{"compound": "Zn₄Ag₃CuHf₄Mg₄", "space_group": "P4̄3m, cubic", "method": "DFT (PBEsol)", "volume of the conventional unit cell (16 atoms) [Å³]": 274.5}
{"compound": "Ga₂PtSc₂", "space_group": "P4/mbm, tetragonal", "method": "r2SCAN meta-GGA", "cell volume [Å³]": 177.8, "number of atoms in the cell": 10}
{"compound": "Fe2CoRh", "space_group": "Fm-3m", "method": "DFT (PBE)", "unit-cell volume [Å³]": 202.2, "number of atoms in the cell": 16}
{"compound": "K2PdS2", "space_group": "Cmc21", "method": "HSEsol", "cell volume V (Z = 4) [Å³]": 483.4, "volume per atom [Å³]": 24.17}
{"compound": "In8Al4P6SbAs5", "space_group": "Cm", "method": "r2SCAN meta-GGA", "cell volume V (Z = 2) [Å³]": 1233}
{"compound": "Sc₂ZnO", "space_group": "R3̄m, rhombohedral", "method": "DFT-LDA", "conventional cell volume (hexagonal axes) [Å³]": 172.2, "number of atoms in the cell": 12, "volume per atom [Å³]": 14.35}
{"compound": "GaZrSi", "space_group": "Cmcm, orthorhombic", "method": "r2SCAN meta-GGA", "volume of the unit cell (Z = 4) [Å³]": 209.3}
{"compound": "TaAs₂", "space_group": "C2/m, monoclinic", "method": "PET-OMAD-S (machine-learned potential)", "unit cell volume [Å³]": 212.5, "number of atoms in the cell": 12}
{"compound": "CrCu₂Se₄", "space_group": "I4̄2m, tetragonal", "method": "r²SCAN+rVV10", "cell volume V (Z = 2) [Å³]": 305.2}
{"compound": "NaO", "space_group": "P4/mmm, tetragonal", "method": "r2SCAN meta-GGA", "volume of the unit cell (2 atoms) [Å³]": 20.43}
{"compound": "MgLi₂GeS₄", "space_group": "I4̄, tetragonal", "method": "WC", "unit cell volume (16 atoms) [Å³]": 333.6, "volume per atom [Å³]": 20.85}
{"compound": "ordered Hf₀.₅Zr₀.₅GeO₄", "space_group": "I4̄m2, tetragonal", "method": "r²SCAN+rVV10", "volume of the conventional unit cell [Å³]": 280.8, "number of atoms in the cell": 24, "volume per atom [Å³]": 11.70}
{"compound": "AuCuI₂", "space_group": "Cmme, orthorhombic", "method": "r²SCAN+D3", "unit cell volume [Å³]": 466.2, "number of atoms in the cell": 16}
{"compound": "LuSe₃", "space_group": "Cmcm, orthorhombic", "method": "r²SCAN+rVV10", "conventional cell volume [Å³]": 355.0, "number of formula units Z": 4}
{"compound": "AuPt₂La", "space_group": "C2/m, monoclinic", "method": "r2SCAN meta-GGA", "cell volume V (8 atoms) [Å³]": 156.5}
{"compound": "IrMn₃Zr₄", "space_group": "P2/m, monoclinic", "method": "r2SCAN meta-GGA", "cell volume [Å³]": 147.1, "number of formula units Z": 1}
{"compound": "Sn₂CdZnO₆", "space_group": "R3, rhombohedral", "method": "DFT (PBEsol)", "unit-cell volume (hexagonal axes) [Å³]": 362.9, "number of formula units Z": 3}
{"compound": "Rh3Ga2Al2", "space_group": "R-3m", "method": "DFT (PBEsol)", "volume of the conventional unit cell (hexagonal axes) [Å³]": 306.1, "number of atoms in the cell": 21}
{"compound": "tetragonal PbTiO3", "space_group": "P4mm", "method": "r2SCAN meta-GGA", "cell volume [Å³]": 65.20, "number of formula units Z": 1}
{"compound": "NdNiIn4", "space_group": "Cmcm", "method": "r2SCAN meta-GGA", "unit cell volume [Å³]": 537.4, "number of formula units Z": 4}
{"compound": "Ga₅Zn₂Au₄Ca₃", "space_group": "Immm, orthorhombic", "method": "r2SCAN meta-GGA", "unit cell volume (28 atoms) [Å³]": 538.2}
{"compound": "Mn₃Zr₂Ge", "space_group": "P6₃/mmc, hexagonal", "method": "r2SCAN meta-GGA", "unit-cell volume (Z = 2) [Å³]": 201.6}
{"compound": "Cu₃AgMo₂Ti₂", "space_group": "P4mm, tetragonal", "method": "r2SCAN meta-GGA", "cell volume (Z = 1) [Å³]": 117.0}
{"compound": "Fe₂BaO₄", "space_group": "I4₁/a, tetragonal", "method": "r2SCAN meta-GGA", "unit cell volume [Å³]": 381.1, "number of atoms in the cell": 28, "volume per atom [Å³]": 13.61}
{"compound": "Tl₃MgBa", "space_group": "I4̄m2, tetragonal", "method": "DFT (PBEsol)", "volume of the conventional unit cell [Å³]": 304.4, "number of atoms in the cell": 10}
{"compound": "RhSr₂H₅", "space_group": "P4/nmm, tetragonal", "method": "r2SCAN meta-GGA", "volume of the conventional unit cell [Å³]": 220.2, "number of atoms in the cell": 16}
{"compound": "Hf2GaN", "space_group": "P63/mmc", "method": "r2SCAN meta-GGA", "volume of the conventional unit cell (8 atoms) [Å³]": 122.8}
{"compound": "SnY₂S₄", "space_group": "C2/m, monoclinic", "method": "DFT (PBEsol)", "volume of the unit cell [Å³]": 359.5, "number of formula units Z": 2, "volume per atom [Å³]": 25.68}
{"compound": "HfTl₂Br₂I₄", "space_group": "C2/m, monoclinic", "method": "DFT (PBEsol)", "volume of the unit cell (Z = 2) [Å³]": 645.8}
{"compound": "ordered Sr₀.₇₅Ca₀.₂₅F₂", "space_group": "I4/mmm, tetragonal", "method": "DFT-LDA", "cell volume V [Å³]": 350.0, "number of atoms in the cell": 24, "volume per atom [Å³]": 14.59}
{"compound": "Zn₂Cu₃Ta", "space_group": "P4/mmm, tetragonal", "method": "OFR2", "cell volume (Z = 1) [Å³]": 78.52, "volume per atom [Å³]": 13.09}
{"compound": "Al₅Zn₂Hf₄", "space_group": "P2/m, monoclinic", "method": "r2SCAN meta-GGA", "unit-cell volume [Å³]": 195.2, "number of atoms in the cell": 11}